Computed values

r²SCAN run on Cu2ZnO4 (P-1, #2) finished: electron effective mass at 2° from the normal to the ac plane = 0.80 m₀, me* at 5° from a = 2.0 m₀, effective mass mn* for electrons 4° away from the c axis = 2.6 m₀
r²SCAN run on Na2CaHfO4 (P2/m) finished: me*[010] = 0.46 m₀, conduction-band effective mass along the [101] axis = 2.0 m₀, conduction-band effective mass along the [10−1] axis = 3.4 m₀